Calculated properties

amorphous Si43Se57 by r2SCAN+rVV10 (remark: a learned potential made the glass) => density 3.22 g/cm3